Calculated properties

We ran r²SCAN+rVV10 on rhenium nitride tetrachloride (ReNCl4) [I4] (T = 300 K) and found that its isochoric heat capacity is 1.58 MJ/(m³ K).